PBE gives ordered Mg0.5Zn0.5O (No. 115) (under biaxial strain of +0.8% in the (100) plane) a volume of 12.4 Å³/atom.
r2SCAN predicts that MgTiPt2As2 (No. 122) has a formation energy of -0.86 eV/atom.
LDA gives ordered Cd0.5Zn0.5O (No. 141) a computed band gap of 0.00 eV.
PBEsol with the coupling to phonons predicts that ThBC (C2/m) has a Sommerfeld coefficient γ of 4.96 mJ/(mol K²).